Simulation summary

N vacancy in InAlN2 [I-42d] was studied in r2SCAN with HSE06 band edges (remark: further charges may be stable), where its ZPL (e⁻ capture at q = +2) equals 1.95 eV, its relaxation energy E_rel (electron capture, initial charge +2) equals 0.65 eV, its mean phonon energy ħω for electron capture at q = +2 equals 40 meV, its Huang–Rhys factor S (lower bound, electron capture, q = +2) equals 16.2, its classical electron capture barrier ΔE_b (initial charge +2) equals 0.64 eV and its luminescence peak if a centre of charge +2 captures an electron radiatively equals 1.29 eV.

Within r2SCAN, a substitutionally disordered alloy of AgGa(S₁₋ₓSeₓ)₂ (x = 0.25) [#122] is found to have a ΔE_mix of 3.7 meV/atom, an interaction parameter of mixing Ω_mix of 0.039 eV per shared site, a density ρ of 4.94 g/cc and a (V − V_Vegard)/V_Vegard of -0.2 %.

Within r2SCAN+rVV10, BaLuCuSe3 [Cmcm] is found to have a heat of formation of -1.81 eV atom⁻¹.

CaRhZnSi₂ [#119] was studied in r2SCAN, where its R at λ = 450 nm equals 40 %, its R at λ = 550 nm equals 37 %, its R at λ = 633 nm equals 45 % and its R at λ = 650 nm equals 49 %.

Within r2SCAN, Mg₆AlSn [#38] is found to have a 3p-projected electron count per Al site in the occupied bands of 3.1, a centre of gravity of the occupied Al 3p states with respect to the Fermi energy of -2.83 eV, a 5s-projected electron count per Sn site in the occupied bands of 1.7, a centre of gravity of the occupied Sn 5s states with respect to the Fermi energy of -7.44 eV, a 5p-projected electron count per Sn site in the occupied bands of 3.8 and a centre of gravity of the occupied Sn 5p states with respect to the Fermi energy of -3.10 eV.

Within PBEsol, C₆H₈Cl₂N₂Pt [#13] (remark: doubtful: it includes the strain energy of another functional's geometry) is found to have a heat of formation of -0.24 eV atom⁻¹.

Within r2SCAN+rVV10, tetragonal NbAs (001) on face-centered cubic Ag (111) is found to have a shortest interatomic distance across the interface of 2.79 Å.

La2Pt4ZnAs3 [P-4m2] was studied in r2SCAN, where its bare plasma frequency ω_pl equals 3.76 eV, its root-mean-square Fermi velocity equals 4.99 ×10⁵ m/s, its ρλ equals 18.3 ×10⁻¹⁶ Ω m², its ħω_p,min equals 3.18 eV, its ħω_p (max) equals 4.01 eV and its resistivity scaling figure of merit ρλ for the best axis equals 15.7 ×10⁻¹⁶ Ω m².

Within r2SCAN with HSE06 band edges, a native Al interstitial in Al₂MoO₆ [#136] (remark: further charges may be stable) is found to have an E(+2/+3) - E_VBM of 1.49 eV and an E_CBM - E(+2/+3) of 0.72 eV.

A (001)-oriented surface of Nb₆Mo₅Mn [#71] (6.7 Å thick film) was studied in WC (remark: doubtful: it includes the strain energy of another functional's geometry), where its γ_surf equals 3.08 J/m^2.

Within r2SCAN+rVV10, BaSr₂SnS₄ [#74] is found to have an average Bader volume per Ba atom of 25.9 Å³, an average Bader volume per Sr atom of 19.0 Å³, an average Bader volume per Sn atom of 25.0 Å³ and an average Bader volume per S atom of 33.8 Å³.

Within r2SCAN+rVV10, InSb₃Te₆ [#11] is found to have a conduction-band effective mass of 0.18 m₀.

Within r2SCAN+rVV10, NbTe₄Br [#15] is found to have a calculated E_g (direct) of 0.62 eV and a calculated band gap including spin-orbit coupling of 0.36 eV.

Bi₂MgO₄ [#135] was studied in r2SCAN, where its energy above the ground-state hull equals 10 meV/atom, its cohesion energy equals 4.28 eV atom⁻¹, its density ρ equals 7.43 g/cc and its formation energy with SOC equals -1.651 eV atom⁻¹.

Within r2SCAN+rVV10 with HSE06 band edges, Sn (100) on an Al₂O₃ (100) (β-gallia structure) substrate is found to have an n-type barrier height of 2.77 eV.

Ni₂InSbO₆ [#146] was studied in r2SCAN+U, where its average frequency weighted by the Ni partial VDOS equals 228 cm^-1, its average frequency weighted by the In partial VDOS equals 174 cm^-1, its average frequency weighted by the Sb partial VDOS equals 238 cm^-1 and its average frequency weighted by the O partial VDOS equals 460 cm^-1.

Ti (0001)/monolayer phosphorene was studied in r2SCAN+rVV10 (remark: the sheet didn't stay whole), where its energy per unit area to separate the interface into unrelaxed slabs equals 5.61 J/m^2, its interfacial spacing equals 1.74 Å, its WF of the contact equals 4.57 eV and its vacuum level shift on adding the 2D layer equals -0.116 eV.

Within r2SCAN+rVV10, Sr2IrP [Amm2] is found to have an interband part of Im ε(ω) at a photon energy of 0.5 eV of 25, an interband part of Im ε(ω) at a photon energy of 0.75 eV of 12, an interband part of Im ε(ω) at a photon energy of 1 eV of 8.1, an interband part of Im ε(ω) at a photon energy of 1.25 eV of 8.5, an interband part of Im ε(ω) at a photon energy of 1.5 eV of 9.6 and an interband part of Im ε(ω) at a photon energy of 2 eV of 11.

Within r2SCAN, YMgCuGa [#216] is found to have a bare plasma frequency ω_pl of 5.45 eV, a root-mean-square Fermi velocity of 8.37 ×10⁵ m/s and a ρλ of 14.0 ×10⁻¹⁶ Ω m².

Li on the Be site in CdBeTe₂ [#122] was studied in r2SCAN+rVV10 with HSE06 band edges, where its E(−1/0) - E_VBM equals 0.09 eV and its E_CBM - E(−1/0) equals 2.64 eV.

Within r2SCAN+U, Na₃Co₃MnO₈ [#166] is found to have a phonon mean free path at 50% cumulative lattice thermal conductivity at 300 K (BTE, r2SCAN+U) of 31.3 nm and a four-phonon contribution to the total scattering rate of heat-carrying phonons at 300 K (BTE, r2SCAN+U) of 8.0 %.

BaLaAuGa [#216] was studied in SCAN, where its electronic DOS in a window of about ±0.2 eV centered on the Fermi energy equals 0.701 states/eV per atom and its mean carrier speed at the Fermi energy equals 5.097 10⁵ m/s.

TaRu2In [Fm-3m] was studied in RPA@r2SCAN, where its heat of formation equals -0.42 eV atom⁻¹.

Within PBEsol, RbLiCdO₂ [#12] is found to have a static relative permittivity of 9.7.

Within HSE06, Cd3ZnTe4 [Amm2] (+3% uniaxial strain along [100]) is found to have a cell parameter a of 4.697 Å, a length of lattice vector b of 9.135 Å, a c of 12.70 Å, a density ρ of 5.565 g/cc, a mean nearest-neighbour distance of 2.763 Å and a shortest Te–neighbor distance in the first coordination shell of 2.689 Å.

Within r2SCAN+rVV10, C₂H₇ClN₄S [#14] is found to have a calculated E_g (direct) of 3.14 eV.

Within r2SCAN50, NaAlS2 [R3m] (on the lattice of AgAlS2) is found to have a calculated lowest direct band-gap energy E_dir of 6.572 eV and a median ħω of optical transitions of 10.59 eV.

BaRuO4 [I41/amd] was studied in PBEsol, where its heat of formation equals -1.67 eV atom⁻¹.

Within Boltzmann equation in PET-MAD, on a structure that the potential relaxed and DFT didn't, HgGa4P4Se [R3m] (temperature: 300) is found to have an orientationally averaged κ_ph at T = 300 K from the BTE with MLIP force constants of 6.25 W/m-K, a lattice thermal conductivity along the most conductive direction at 300 K from the Boltzmann transport equation with a machine-learned potential of 7.99 W/m-K, a MLIP-BTE phonon thermal conductivity at 300 K, minimised over all directions of 2.76 W/m-K, a max-to-min anisotropy ratio of the phonon thermal conductivity at 300 K from BTE calculations with a machine-learned force field of 2.89, a Tr(κ_L)/3 of the isotope-pure crystal at 300 K from the phonon Boltzmann equation with an ML interatomic potential of 6.42 W/m-K and an average phonon linewidth as a percentage of frequency at 300 K from a BTE calculation with a machine learning potential (MLP) of 1.64 %.

NiIr2Se4 [Fd-3m] was studied in r2SCAN, where its real permittivity ε′ at 633 nm equals 7.6 and its Im(ε) at 633 nm equals 13.

Gd₂B₄O₉ [#2] was studied in an estimate of Ce³⁺'s light (r2SCAN+U ΔSCF and a learned potential's force constants, scaled to measurement), where its estimated E_em (Ce³⁺, 5d→4f) equals 3.67 eV.

Within r2SCAN with HSE06 band edges, a Ge vacancy in Bi₂GeO₅ [#36] is found to have an E(−4/0) - E_VBM of 1.93 eV and an E_CBM - E(−4/0) of 1.83 eV.